Calculated properties

Tl2SrVCl6 (thallium strontium vanadium chloride) (R-3, No. 148) by r2SCAN+U+rVV10 => quadrupole coupling size (Cl) 10.2 MHz, highest NQR line (Cl) 5.11 MHz
intermetallic Nb4VRh5 (P4/mmm, No. 123), under biaxial strain of -1.5% in the (001) plane by r2SCAN => strain normal to the (001) plane 1.354 %
Ba2PdO3 (barium palladium oxide) (Immm, No. 71), (1 1 0)-oriented surface, O termination above Ba2PdO2, from the bulk band edges by r2SCAN => surface electron affinity 4.15 eV
CdCN2 (R-3m) by r2SCAN => rms displacement along one axis (C, 0 K) 5.8 pm, rms displacement along one axis (C, 300 K) 9.7 pm, rms displacement along one axis (N, 0 K) 6.4 pm, rms displacement along one axis (N, 300 K) 11.0 pm, rms displacement along one axis (Cd, 0 K) 4.0 pm, rms displacement along one axis (Cd, 300 K) 10.0 pm
C24H24O18Yb2 (P-1, No. 2) by r2SCAN+rVV10 => magnetisation 0.035 T
MgRu2As2 (magnesium ruthenium arsenide) (I4/mmm, No. 139) by r2SCAN => permittivity at 633 nm (ε1) 11, permittivity at 633 nm (ε2) 11
C16H11FO4 (P-1, No. 2) by r2SCAN + spin-orbit coupling => valence spin splitting 0.00 meV, valence spin splitting coefficient α 0.00 eV Å, conduction spin splitting 0.00 meV, conduction spin splitting coefficient α 0.00 eV Å
Cs2PaOI5 (I4mm, No. 107) by r2SCAN+rVV10 shifted to the HSE06 gap => refractive index at long wavelengths 1.91, electronic permittivity 3.63, refractive index at 589 nm 1.97, birefringence at long wavelengths 0.012, birefringence at 589 nm 0.017, Abbe number 17
KHS4 (P-1) by r2SCAN+rVV10 => electron mass (along a) 0.28 m_e, electron mass (at 15° from c) 9.2 m_e, electron mass (at 13° from the normal to the ac plane) 18 m_e
PtSnS4 (platinum tin sulfide) (P2/m, No. 10), for T = 300 K by r2SCAN+rVV10 => cubic forces at classical thermal displacements percent of harmonic 14, four phonon percent of heat carrying phonons scattering 4, tunnelling percent of conductivity 0.00
ordered Cd0.625Hg0.375S (P3m1, No. 156), under biaxial strain of -2% in the (0001) plane by HSE06 => lowest optical phonon at the zone centre (negative if imaginary) 16.76 cm⁻¹
MgCd2ZnSTe3 (Amm2, No. 38) by mTASK => hole mass (harmonic mean over directions) 0.369 m_e
AmCl4 (americium chloride) (P-1, No. 2) by r2SCAN+rVV10 => electron mass (at 7° from [10−1]) 33 m_e, electron mass (at 15° from [1−11]) 39 m_e
BaSrInAsO6 (F-43m, No. 216) by r2SCAN+D3(BJ)-ATM (remark: doubtful) => hole mass (harmonic mean over directions) 1.131 m_e
Mn2CrO5 (manganese chromium oxide) (P2/c, No. 13) by r2SCAN+U => elastic constant (C44) 114 GPa, elastic constant (C55) 67.8 GPa, elastic constant (C66) 103 GPa, elastic constant (C15) 1.1 GPa, elastic constant (C25) -0.3 GPa, elastic constant (C35) -11.5 GPa
Sr4Mo3O10 (strontium molybdenum oxide) (I4/mmm, No. 139), neutral O-site vacancy (VO), O-rich by r2SCAN => formation energy 5.57 eV
Sr2Pd4As3 (strontium palladium arsenide) (I-4m2, No. 119) by r2SCAN => calculated band gap 0.00 eV
AcZn2VN4 (actinium zinc vanadium nitride) (I-42m, No. 121), +2% strain along [001], no Poisson relaxation by HSE06 => calculated band gap 2.34 eV
double perovskite Ba2CaOsO6(1 1 0) slab, 2 O termination above Ba2CaOsO2 by r2SCAN => moment within spheres of topmost atoms (Os) 0.51 μB
Ca2Ni3PtAs4 (calcium nickel platinum arsenide) (P-4m2, No. 115) by r2SCAN => mean Bader basin volume (Ca) 13.0 Å³, mean Bader basin volume (Ni) 13.7 Å³, mean Bader basin volume (Pt) 21.7 Å³, mean Bader basin volume (As) 19.8 Å³
Y3Mg3IrPdCu (P-6), (11-20) surface, ending in Y over Y and IrPdCu and, on the other side, ending in Y over Mg by r2SCAN => mean surface energy 1.15 J/m², mean tensile surface stress averaged over directions 0.9 N/m
K2Ni3F8 (potassium nickel fluoride) (C2/m, No. 12) by r2SCAN+U => field gradient Vzz (K) -2.90 ×10²¹ V/m², field gradient's asymmetry (K) 0.39, quadrupole coupling size (K) 4.23 MHz, highest NQR line (K) 2.17 MHz
ZB indium monophosphide, C incorporated on the P sublattice (CP) by HSE06 => net spin moment (charge -1) 0 μB
CaTi2O4 (calcium titanium oxide) (I4_1/a, No. 88) by HSE06 => calculated band gap 2.28 eV
Cr2O5 (dichromium pentoxide) (Pmmn, No. 59) by r2SCAN+U+rVV10 => mean on site force constant (Cr) 705 N/m, mean on site force constant (O) 284 N/m
Sc2Ir3Ge5 (scandium iridium germanide) (Ibam, No. 72), non-spin-polarized by r2SCAN => density 9.92 g/cm³, cohesive energy 5.50 eV/atom, states at Fermi level 0.348 per eV per atom
ordered ScIn0.5Al2.5 (Amm2, No. 38) by r2SCAN => colour CIELAB (L*) 81, colour CIELAB (a*) 2, colour CIELAB (b*) -2, colour CIELAB (C*) 2
Ga5P3Se3 (Pmm2, No. 25), Mg incorporated on the Ga sublattice (MgGa), Wyckoff site 2g, x = 0, y = 0.34, z = 0.01 by r2SCAN with HSE06 band edges (remark: further charges may be stable) => zero phonon line (electron capture at charge 0) 1.05 eV, relaxation energy (electron capture at charge 0) 0.35 eV, mean phonon energy (electron capture at charge 0) 22 meV, lower bound on the Huang Rhys factor (electron capture at charge 0) 15.7, classical barrier to nonradiative capture (electron capture at charge 0) 0.35 eV, emission peak if radiative (electron capture at charge 0) 0.70 eV
C2221 BaNb2O6(010) on I-42d CuGaS2(110) by r2SCAN+rVV10 with HSE06 band edges => valence offset (film less substrate) -3.32 eV, conduction offset (film less substrate) -1.16 eV
CuTi5S10 (copper titanium sulfide) (P-1, No. 2) by r2SCAN => shear modulus 34.1 GPa, Young's modulus 85.2 GPa, Poisson ratio 0.25, density 3.51 g/cm³, hydrostatic bulk modulus 52.0 GPa, universal anisotropy index 2.4
intermetallic TaCo6Cu (P4/mmm, No. 123), +3% [001] uniaxial strain by rMS-RPBEl => calculated band gap 0.00 eV
Ba2BiAlS5 (barium bismuth aluminum sulfide) (Cmc2_1, No. 36) by r2SCAN+rVV10 => mean Bader charge (Ba) 1.49 e, mean Bader charge (Bi) 1.35 e, mean Bader charge (Al) 2.31 e, mean Bader charge (S) -1.33 e